Simulation summary

According to r2SCAN+rVV10, HfPd2S6 in R-3m, No. 166 has a unit-cell volume (hexagonal axes) of 538.4 Å³, a number of atoms in the cell of 27 and a volume per atom of 19.94 Å³.
According to r2SCAN+rVV10, NiS4TiZr in Cm, No. 8 has a unit-cell volume of 254.8 Å³ and a number of atoms in the cell of 14.
According to PBE+U, GdNi8P5 in Pmmn, No. 59 has a unit-cell volume (Z = 2) of 351.1 Å³.
At the PET-MAD-S 1.6 (machine-learned potential) level, Hg2SSe in P-4m2, No. 115 shows a unit-cell volume of 111.7 Å³ and a number of formula units Z of 1.
At the DFT-PBEsol level, Y2Pt3RhAl2 in P3m1 shows a unit-cell volume (8 atoms) of 144.3 Å³.
According to DFT-r2SCAN, Mn2N5Ti3 in P4/mmm, No. 123 has a unit-cell volume of 752.0 Å³ and a number of formula units Z of 8.
At the rigid-ion Morse (force field) level, Ba2MgSi2O7 in P-421m shows a unit-cell volume of 378.0 Å³, a number of formula units Z of 2 and a volume per atom of 15.75 Å³.
According to GFN1-xTB (tight binding), GeN4Si2 in Pm, No. 6 has a unit-cell volume (Z = 2) of 165.1 Å³.
According to optB86b-vdW, In2GaN2As in P3m1 has a unit-cell volume (12 atoms) of 216.1 Å³ and a volume per atom of 18.01 Å³.
According to DFT-PBEsol, CdHg2MgS4 in Pmm2, No. 25 has a unit-cell volume of 197.7 Å³ and a number of formula units Z of 1.
At the DFT-PBEsol level, Mo4Ta3 in R3m, No. 160 shows a unit-cell volume (hexagonal axes) of 340.1 Å³ and a number of formula units Z of 3.
According to DFT (LDA), magnesium chloride in Cmcm, No. 63 has a unit-cell volume of 306.3 Å³ and a number of formula units Z of 4.
At the DFT-r2SCAN level, CCo2V4 in Fd-3m, No. 227 shows a unit-cell volume (Z = 16) of 1278 Å³ and a volume per atom of 11.41 Å³.
At the DFT-r2SCAN level, Ni12Sb3Sn in P4/mmm, No. 123 shows a unit-cell volume (Z = 1) of 201.0 Å³.
At the EAM (force field) level, Co6Fe4Ni5Pd in P1, No. 1 shows a unit-cell volume (16 atoms) of 182.9 Å³ and a volume per atom of 11.43 Å³.
According to r2SCAN+rVV10, I2Sn2Te in P2_1/m, No. 11 has a unit-cell volume (10 atoms) of 381.9 Å³.
At the DFT-r2SCAN level, Al14Ba4TeZr4 in P2/m, No. 10 shows a unit-cell volume (23 atoms) of 638.0 Å³.
According to MS1, Mo2VC2 in R-3m has a unit-cell volume (hexagonal axes) of 165.0 Å³, a number of atoms in the cell of 15 and a volume per atom of 11.00 Å³.
According to DFT-HSE06, AgAuCdSe4Si in I-4, No. 82 has a unit-cell volume (16 atoms) of 409.5 Å³.
At the optB88-vdW level, AgAsLu2Se2 in I-4m2, No. 119 shows a unit-cell volume (12 atoms) of 365.9 Å³.
At the DFT-PBE level, AlGa2In2Sb5 in R3m, No. 160 shows a unit-cell volume (hexagonal axes) of 978.8 Å³ and a number of formula units Z of 3.
According to r2SCAN50+SOC, Zn6Se5O in Pm has a unit-cell volume of 246.0 Å³ and a number of formula units Z of 1.
According to PET-MAD-S 1.6 (machine-learned potential), ordered In0.5Al0.5Ag3 in P4/mmm, No. 123 has a unit-cell volume of 141.0 Å³, a number of atoms in the cell of 8 and a volume per atom of 17.62 Å³.
At the DFT-r2SCAN level, Cu3Fe2Pd4 in C2/m, No. 12 shows a unit-cell volume (18 atoms) of 239.2 Å³ and a volume per atom of 13.29 Å³.
At the DFT-HSE06 level, Al2As5In4N in Pm, No. 6 shows a unit-cell volume (Z = 1) of 288.4 Å³.
According to PET-OMat-S (machine-learned potential), Co4GeHf5 in P4/mmm, No. 123 has a unit-cell volume (Z = 1) of 162.7 Å³ and a volume per atom of 16.27 Å³.
At the DFT-r2SCAN level, LaNi4Sb12 in Im-3, No. 204 shows a unit-cell volume (34 atoms) of 799.3 Å³.
At the DFT-PBE level, Ba4CoPd4Si5 in Cmcm, No. 63 shows a unit-cell volume of 1312 Å³, a number of formula units Z of 4 and a volume per atom of 23.43 Å³.
According to r2SCAN+rVV10, AgGaTe3Zn in C222_1, No. 20 has a unit-cell volume (Z = 4) of 708.2 Å³.
At the DFT-HSE06 level, MgCu2SiTeS3 in Pmn21 shows a unit-cell volume of 332.8 Å³ and a number of atoms in the cell of 16.
According to r2SCAN+rVV10, As4Ba5 in Cmce, No. 64 has a unit-cell volume (Z = 4) of 1241 Å³ and a volume per atom of 34.46 Å³.
According to DFT-r2SCAN, Hf3O8Zr in Cmmm, No. 65 has a unit-cell volume of 257.3 Å³ and a number of formula units Z of 2.